First-principles data

At the DFT (r2SCAN) level, GaIr₃Ca₂ (R-3m) shows a PDOS(EF) of calcium 3d orbitals per eV per atom of Ca of 0.14, a PDOS(EF) of iridium 5d orbitals per eV per atom of Ir of 0.99, a PDOS(EF) of gallium 4s orbitals per eV per atom of Ga of 0.065 and a PDOS(EF) of gallium 4p orbitals per eV per atom of Ga of 0.28.

According to Boltzmann equation in PET-MAD, on a structure that the potential relaxed and DFT didn't, RhGaO₃ (P6₃/mmc) (temperature: 300) has a mean lattice thermal conductivity κL at 300 K (BTE, machine learning potential) of 55.17 W/(m K), a largest eigenvalue of the κl tensor at 300 K (MLIP + BTE) of 65.74 W/(m K), a phonon thermal conductivity κph in the direction where it is lowest, from the Boltzmann equation with an ML potential at 300 K of 34.02 W/(m K), a max/min LTC anisotropy at 300 K (MLIP-BTE) of 1.93, a direction-averaged LTC in the isotopically pure limit at 300 K (MLP-based phonon BTE) of 56.23 W/(m K) and an average fractional linewidth Γ/ω at T = 300 K from the phonon BTE with an ML potential of 0.81 %.

At the DFT (r2SCAN) level, ZnCu₃Ba₂F₁₄ (C2/c) shows a bulk modulus of 73 GPa.

At the DFT (r2SCAN) level, Mn₂Y₂B₇C (Pmc2₁) (elements: metals) shows a ΔE for the lowest-energy site swap of two unlike atoms of 3.22 eV.

According to DFT (r2SCAN), YZrGe (P4/nmm) has a ρ0λ along c of 43.80 10⁻¹⁶ Ω m².

According to DFT (r2SCAN), Ag₄ScY (P4/mmm) has a PDOS(EF) of yttrium 4d orbitals per eV per atom of Y of 0.63, a PDOS(EF) of scandium 3d orbitals per eV per atom of Sc of 0.70 and a PDOS(EF) of silver 4d orbitals per eV per atom of Ag of 0.024.

At the DFT (r2SCAN) level, a neutral Va_Al center in Al₉Co₂Sr (P6/mmm) (Wyckoff position 6m (0.22, 0.43, 0.5), Al-rich conditions) shows a formation energy of 2.42 eV.

According to r²SCAN+rVV10, C₈H₆Cl₄CuN₄ (P2₁/c) has an elastic constant C11 of 24.3 GPa, an elastic constant C12 of 7.2 GPa, an elastic constant C13 of 8.0 GPa, an elastic constant C22 of 51.4 GPa, an elastic constant C23 of 18.9 GPa and an elastic constant C33 of 25.9 GPa.

According to DFT (r2SCAN), Nb₃Ca₁₃Si₈O₃₆ (P1) has a V/N of 13.0 Å³/atom.

According to hybrid DFT (HSE06), yttrium selenate (Y₂(SeO₄)₃) (R-3c) has a calculated direct band gap of 6.39 eV and a calculated E_gap with SO coupling of 6.39 eV.

According to DFT (PBEsol), wurtzite-stannite Cu2HgGeS4 (Pmn21) (remark: doubtful: the gap is so narrow that the bands may be crossed or inverted) has a calculated minimum vertical band gap of 0.104 eV. Experiment gives it a band gap of 1.6 eV (high-temperature orthorhombic).

According to r²SCAN+U, NiCrTeO6 (P-31c) has a net magnetic moment μ of 0.00 Bohr magnetons per atom.

At the DFT (r2SCAN) level, Ga₂Ni₉Sb (P4/mmm) shows a closest Ni–Ga contact distance of 2.49 Å, a Ni–Ni nearest-neighbor distance of 2.49 Å and a closest Ni–Sb contact distance of 2.55 Å.

According to DFT (r2SCAN), Zn₂Pd₆P (P-62m) (remark: metallic, and in good metals electrons carry most of the heat) has a K/G of 6.13, a P-wave velocity VP of 4.33 km s⁻¹, a shear wave velocity of 1.59 km s⁻¹, an average speed of sound of 1.80 km s⁻¹, a Debye temperature (ΘD) of 220 K and a minimum lattice thermal conductivity κ_min of 0.70 W/(m K).

According to hybrid DFT (HSE06), Ga₂In₃B₂As₇ (R3m) has a calculated energy gap of 0.00 eV.

According to r²SCAN+rVV10, La₆SbAs₃Se₂ (C2/m) has a Re εr at 633 nm wavelength of 9.0 and an ε2 at 633 nm of 4.8.

At the DFT (r2SCAN) level, Cr₂PdAg₂S₆ (C2/m) shows an electron band mass of 1.40 mₑ.

At the PET-OMat-S (machine-learned potential) level, a neutral Ni-on-Mg antisite (site 1 of 3) in Mg5Pt6Ni (Immm) (36-atom cell, from the pure elements) shows a formation energy of 1.55 eV.

At the r²SCAN+rVV10 level, C₈H₂₀N₂O₄ (P-1) shows an energy above the ground-state hull of 68 meV atom⁻¹, a cohesion energy of 4.26 eV/atom and a D_calc of 1.28 g/cm3.

According to PBEsol+SOC, InAuPtPd (Pmmm) has an a-axis resistivity at 300 K of 8.6 micro-ohm cm, a ρ (I ∥ b) at 300 K of 12 micro-ohm cm and an electrical resistivity along the c axis at 300 K of 16 micro-ohm cm.

At the DFT (PBEsol) level, HgSn₂Cd₂Te₅ (P-1) (ordering with P-1 symmetry, 44% of pairs unlike) shows a calculated energy gap of 0.00 eV.

At the DFT (r2SCAN) level, Zr4CuO2 (Cmcm) shows an imaginary part of the interband dielectric function at 0.5 eV of 30, an imaginary part of the interband dielectric function at 0.75 eV of 41, an imaginary part of the interband dielectric function at 1 eV of 35, an imaginary part of the interband dielectric function at 1.25 eV of 28, an imaginary part of the interband dielectric function at 1.5 eV of 26 and an imaginary part of the interband dielectric function at 2 eV of 21.

According to DFT (r2SCAN), the (101) surface of Ni3Ge (I4/mmm) (ending in half a plane of Ni over Ni and Ge) has an outward relaxation of surface Ni atoms relative to the slab center of -0.22 Å.

According to hybrid DFT (HSE06), C₁₆H₁₀Se₄ (P2₁/c) has a calculated direct band gap of 1.85 eV and a calculated E_gap with SO coupling of 1.75 eV.

According to r²SCAN+U, GaCrF5 (C2/c) has a closest Ga–F contact distance of 1.87 Å and a closest Cr–F contact distance of 1.94 Å.

At the DFT (r2SCAN) level, calcium tellurite (CaTeO₃) (P2₁) shows an electron Fröhlich coupling constant of 6.07, a hole–LO-phonon Fröhlich coupling αh of 7.09 and a mean LO phonon frequency ωLO of 43 meV.

At the r²SCAN+SOC level, holes in Ag2InAlO4 (P-3m1) (remark: The undoped crystal's own electrons and holes change the coefficient by 10 μV/K or more up to 10¹⁸ per cm³ at 900 K, and the second set's often at heavier doping and lower temperature too. Those values hang on the gap, and on giving electrons and holes the same relaxation time. r2SCAN usually makes a gap too narrow. HSE06 gives these bands a gap of 2.03 eV) shows a Seebeck coefficient at 600 K and a carrier concentration of 1e+18 cm⁻³ of 831 μV/K, a Seebeck coefficient at 600 K and a carrier concentration of 1e+19 cm⁻³ of 633 μV/K, a Seebeck coefficient at 600 K and a carrier concentration of 1e+20 cm⁻³ of 434 μV/K and a Seebeck coefficient at 600 K and a carrier concentration of 1e+21 cm⁻³ of 234 μV/K.

According to r²SCAN+U and HSE06, MnGeS₃O₁₂ (R3c) (remark: signs depend on the cell's orientation) has a piezoelectric polarisation per unit strain, e15 of -0.12 C/m², a piezoelectric polarisation per unit strain, e22 of 0.10 C/m², a piezoelectric polarisation per unit strain, e31 of -0.01 C/m² and a piezoelectric polarisation per unit strain, e33 of 0.16 C/m².

At the r²SCAN+rVV10 level, C₁₂H₂₄B₂F₈Na₅NdO₂₁ (R32) shows an E(VB) − E(VB−1) of 0.00 eV.

According to hybrid DFT (HSE06), orthorhombic dicalcium germanide (r2SCAN-optimized structure) has a calculated direct band gap of 0.74 eV.

According to DFT (r2SCAN), Ir₃RuY₂Si₄ (P-4m2) has a Drude plasma frequency of 4.20 eV, a root-mean-square Fermi velocity of 5.15 ×10⁵ m/s, a ρ0 × λ of 15.4 ×10⁻¹⁶ Ω m², a lowest plasma frequency ωp of 2.12 eV, a maximum Drude plasma frequency of 4.92 eV and a product of resistivity and electron mean free path along the most favourable axis of 11.3 ×10⁻¹⁶ Ω m².

At the r²SCAN+rVV10 level, Ti2SSe3 (P-3m1) shows a D_calc of 4.720 g/cm3, a mean NN distance of 2.496 Å, an a-axis lattice constant of 7.001 Å, a length of lattice vector c of 6.045 Å and a mean Ti-site bond distance (CN = 6) of 2.517 Å.